Q: What does r2SCAN+rVV10 shifted to the HSE06 gap give for C32H26N2O4 in P-1?
A: The computed energy difference ΔE (absorption onset minus band gap) is 0.01 eV, the direct absorption onset at α = 10 μm⁻¹ is 1.45 eV and the maximum theoretical PV efficiency for a 0.5-micrometer-thick absorber (direct absorption only) is 30.2 %.